First-principles data

With r²SCAN, we obtain for Ba2NdCu3O6 (P4/mmm) a unit cell volume of 180.4 Å³ and a number of atoms in the cell of 12.
Calculations on Mg2CuGe (P2_1/m) with r²SCAN yield a conventional cell volume of 137.9 Å³ and a number of formula units Z of 2.
With r²SCAN, we obtain for YHf3N3 (I4_132) a volume of the unit cell of 789.6 Å³ and a number of atoms in the cell of 56.
With PET-OMat-S (machine-learned potential), we obtain for MnFe2Pt2Ni7 (Pmmm) a volume of the conventional unit cell (12 atoms) of 144.3 Å³.
With SevenNet-0 (machine-learned potential), we obtain for cadmium metasilicate (R-3) a unit cell volume (hexagonal axes) of 320.9 Å³ and a number of atoms in the cell of 30.
Calculations on Sc3As2Se (P-3m1) with SevenNet-l3i5 (machine-learned potential) yield a cell volume (Z = 1) of 125.5 Å³ and a volume per atom of 20.92 Å³.
Calculations on Sr3CaS2O2 (Cmmm) with r2SCAN+D3(BJ)-ATM yield a volume of the conventional unit cell of 350.2 Å³, a number of formula units Z of 2 and a volume per atom of 21.89 Å³.
Calculations on La2CCl2 (Immm) with r2SCAN+rVV10 yield a unit cell volume (Z = 4) of 522.2 Å³.
Calculations on ZnPtF6 (R-3) with MACE-MPA-0 (machine-learned potential) yield a unit cell volume (hexagonal axes, Z = 3) of 323.8 Å³ and a volume per atom of 13.49 Å³.
Calculations on PtSiGe (Pmn21) with DFT-LDA yield a volume of the unit cell of 97.74 Å³ and a number of formula units Z of 2.
With r²SCAN, we obtain for CsAcSSe (R3m) a unit cell volume (hexagonal axes, 12 atoms) of 446.3 Å³.
With r²SCAN, we obtain for Zr6GeBi2 (P-62m) a volume of the unit cell (9 atoms) of 204.2 Å³.
Calculations on LiCu2Al (Fm-3m) with r²SCAN yield a unit cell volume (Z = 4) of 198.4 Å³.
Calculations on Ba2In2O5 (I4/mmm) with GGA-PBE yield a unit cell volume of 322.1 Å³ and a number of formula units Z of 2.
With HSE, we obtain for HgZn6O7 (P6_3) a conventional cell volume (28 atoms) of 352.8 Å³.
With GGA-PBE, we obtain for Ba2CoMoO6 (Fm-3m) a unit-cell volume (40 atoms) of 534.0 Å³.
With r²SCAN, we obtain for orthorhombic zinc tin nitride (Pna2_1) a unit-cell volume of 215.5 Å³ and a number of formula units Z of 4.
Calculations on TiMoCoAl (F-43m) with GGA-PBE yield a unit cell volume (16 atoms) of 232.0 Å³.
Calculations on LiO4I (I4_1/a) with GGA-PBEsol yield a unit cell volume of 288.5 Å³ and a number of atoms in the cell of 24.
With GGA-PBE, we obtain for InGaS3 (R3c) a volume of the unit cell (hexagonal axes, 30 atoms) of 623.8 Å³.
Calculations on Ca2DyTaO6 (R3) with r²SCAN yield a unit cell volume (hexagonal axes) of 409.5 Å³ and a number of atoms in the cell of 30.
With PET-OMat-S+D3(BJ) (machine-learned potential), we obtain for indium oxide bromide (Pmmn) a volume of the conventional unit cell (6 atoms) of 130.0 Å³.
Calculations on Sr2HfTiO6 (P4/mmm) with GGA-PBE yield a cell volume (10 atoms) of 131.9 Å³.
With GGA-PBEsol, we obtain for PtRu (R-3m) a unit cell volume (hexagonal axes, 6 atoms) of 84.75 Å³ and a volume per atom of 14.13 Å³.